DFT results

PBEsol+DMFT predicts that AgNiCu₂Co₂ (Amm2, #38) (1:1 superlattice) has an electronic heat capacity coefficient of 123.42 mJ/(mol K²). PBEsol+DMFT gives Fe2MnB2 (P4/mbm) an electronic heat capacity coefficient of 77.65 mJ/(mol K²). PBEsol+DMFT gives the (001) face of CoZrGe (P4/nmm, #129) (thickness t = 12.8 Å) an electronic heat capacity coefficient of 9.057 mJ/(mol K²). PBEsol+DMFT gives GaZnTiHf (I-4m2, #119) an electronic heat capacity coefficient of 9.188 mJ/(mol K²). PBEsol+DMFT predicts that V₃WS₄Te₄ (P-6m2, #187) has an electronic heat capacity coefficient of 64.85 mJ/(mol K²). PBEsol+DMFT gives RhNi4Al5 (P4/mmm) an electronic heat capacity coefficient of 8.76 mJ/(mol K²). PBEsol+DMFT predicts that AlNiCoTa (F-43m, #216) (1:1 superlattice) has an electronic heat capacity coefficient of 12.888 mJ/(mol K²). PBEsol+DMFT predicts that InAuCoSb (P2/m, #10) (Pm-ordered, unlike-pair fraction 67%) has an electronic heat capacity coefficient of 7.456 mJ/(mol K²). PBEsol+DMFT gives AuPtRh₂Mg₄ (R-3m, #166) an electronic heat capacity coefficient of 2.944 mJ/(mol K²). PBEsol+DMFT predicts that Pt₂Ni₃Ru (P3m1, #156) has an electronic heat capacity coefficient of 42.918 mJ/(mol K²). PBEsol+DMFT predicts that Ti₂Ta₂CN₃ (P3m1, #156) (with the lattice vectors of Ta₂W₂CN₃) has an electronic heat capacity coefficient of 20.768 mJ/(mol K²). PBEsol+DMFT gives Al₄NiPtAgCo (Pmm2, #25) (2:2 superlattice) an electronic heat capacity coefficient of 9.128 mJ/(mol K²). PBEsol+DMFT predicts that FeYB (P4/nmm, #129) (under 8 GPa) has an electronic heat capacity coefficient of 8.928 mJ/(mol K²). PBEsol+DMFT predicts that GaPdRhBa₂ (P4/nmm, #129) has an electronic heat capacity coefficient of 6.890 mJ/(mol K²). PBEsol+DMFT predicts that AuIr₅Cr₂ (I4/mmm, #139) has an electronic heat capacity coefficient of 77.456 mJ/(mol K²). PBEsol+DMFT gives Al₃NiLu₃Ge₂ (P-62m, #189) an electronic heat capacity coefficient of 7.848 mJ/(mol K²). PBEsol+DMFT gives the (10-11) face of Cr₂Ti₂C₃ (R-3m, #166) (thickness t = 7.6 Å) an electronic heat capacity coefficient of 27.041 mJ/(mol K²). PBEsol+DMFT predicts that ordered Ta₀.₇₅Nb₀.₂₅C (Fmm2, #42) (with the lattice vectors of NbW₃C₄) has an electronic heat capacity coefficient of 3.564 mJ/(mol K²). PBEsol+DMFT predicts that Co2Cu5Al (R-3m) (-1.5% uniaxial strain along [0001]) has an electronic heat capacity coefficient of 71.408 mJ/(mol K²). PBEsol+DMFT predicts that the (11-20) face of NbZr₃C₂N₂ (P-6m2, #187) (thickness t = 4.8 Å) has an electronic heat capacity coefficient of 11.600 mJ/(mol K²). PBEsol+DMFT predicts that Hf2Ti2O (P4/mmm) (+2% uniaxial strain along [110]) has an electronic heat capacity coefficient of 9.830 mJ/(mol K²). PBEsol+DMFT predicts that GaMn₂Ta (P4/mmm, #123) (+1.2% biaxial strain parallel to (001)) has an electronic heat capacity coefficient of 37.792 mJ/(mol K²). PBEsol+DMFT predicts that NiCo₃Pt (Cm, #8) has an electronic heat capacity coefficient of 82.55 mJ/(mol K²). PBEsol+DMFT predicts that CuNb₂CS₂ (P3m1, #156) has an electronic heat capacity coefficient of 4.374 mJ/(mol K²). PBEsol+DMFT predicts that Al₂Co₅Ti₃ (P4/mmm, #123) (+2.4% biaxial strain parallel to (001)) has an electronic heat capacity coefficient of 27.34 mJ/(mol K²). PBEsol+DMFT predicts that B2 TiCo (Pm-3m) has an electronic heat capacity coefficient of 10.872 mJ/(mol K²). PBEsol+DMFT predicts that TaNb2Rh3 (P4/mmm) has an electronic heat capacity coefficient of 12.138 mJ/(mol K²). PBEsol+DMFT predicts that PdPt5 (C2/m) has an electronic heat capacity coefficient of 26.214 mJ/(mol K²). PBEsol+DMFT gives VTiHfSe₆ (Cm, #8) (uniaxial strain ε = -1.5% along [010]) an electronic heat capacity coefficient of 29.826 mJ/(mol K²). PBEsol+DMFT predicts that AlInTi₂C (P4/mmm, #123) (with the lattice vectors of Sc₂InAlC) has an electronic heat capacity coefficient of 15.470 mJ/(mol K²). PBEsol+DMFT gives ZrTiSe3Te (Cm) an electronic heat capacity coefficient of 2.406 mJ/(mol K²). PBEsol+DMFT predicts that Ti6MoWCo4 (I4/mmm) has an electronic heat capacity coefficient of 35.09 mJ/(mol K²).